{"formula": "cubic TiFe₂Co", "sg": "F-43m, No. 216", "xc": "r²SCAN", "net magnetic moment [μB/formula unit]": 5.07}
{"formula": "bismuthinite (Bi₂S₃)", "sg": "Pnma, No. 62", "xc": "r²SCAN", "net magnetic moment [μB/formula unit]": 0.00}